DFT results

hexagonal HfK2H6 in P-62m, #189, V_Hf
functional: r²SCAN with HSE06 band edges
transition level (4+/2+) above E_v: 0.05 eV
transition level (4+/2+) below E_c: 4.84 eV
transition level (2+/0) above E_v: 2.22 eV
transition level (2+/0) below E_c: 2.67 eV
transition level (0/2-) above E_v: 3.84 eV
transition level (0/2-) below E_c: 1.05 eV